{"compound": "zincblende indium(III) antimonide", "method": "GGA-PBE", "cell volume [Å³]": 288.7, "number of atoms in the cell": 8}
{"compound": "CuPtSe2", "space_group": "P2/m, no. 10", "method": "r2SCAN+rVV10", "cell volume V (Z = 20) [Å³]": 1485, "volume per atom [Å³]": 18.56}
{"compound": "BiCuOS", "space_group": "P4/nmm", "method": "r2SCANh", "cell volume V [Å³]": 127.6, "number of atoms in the cell": 8}
{"compound": "MgCu2Zn2O5", "space_group": "R3m, no. 160", "method": "r²SCAN", "volume of the unit cell (hexagonal axes) [Å³]": 347.0, "number of formula units Z": 3}
{"compound": "SnS", "space_group": "Imm2", "method": "rev-vdW-DF2", "unit-cell volume [Å³]": 98.39, "number of atoms in the cell": 4}
{"compound": "BaHfSi3O9", "space_group": "P-6c2", "method": "r2SCAN0", "volume of the unit cell (Z = 2) [Å³]": 393.4, "volume per atom [Å³]": 14.05}
{"compound": "Bi2TeO6", "space_group": "Cmce, no. 64", "method": "GGA-PBE", "volume of the unit cell (Z = 4) [Å³]": 504.0}
{"compound": "CuPO4", "space_group": "Pnma", "method": "r²SCAN", "unit cell volume (Z = 4) [Å³]": 310.1}
{"compound": "orthorhombic LuFeO3", "space_group": "Pnma, no. 62", "method": "optB88-vdW", "volume of the conventional unit cell (20 atoms) [Å³]": 220.0}
{"compound": "LiSiB", "space_group": "F-43m, no. 216", "method": "HSE06", "cell volume V (12 atoms) [Å³]": 123.1, "volume per atom [Å³]": 10.26}
{"compound": "HfSnSi4Ge6", "space_group": "C222, no. 21", "method": "LDA", "unit-cell volume [Å³]": 555.4, "number of formula units Z": 2}
{"compound": "BiGaO3", "space_group": "Cm, no. 8", "method": "r2SCAN+rVV10", "cell volume (10 atoms) [Å³]": 127.7}